DFT results

Task: estimate the r²SCAN+U result for rhombohedral Ba2CoB6O12 in #148.
Answer: rms displacement along one axis at 0 K (Ba) 0.037 Å, rms displacement along one axis at 0 K (Co) 0.042 Å, rms displacement along one axis at 0 K (B) 0.055 Å and rms displacement along one axis at 0 K (O) 0.061 Å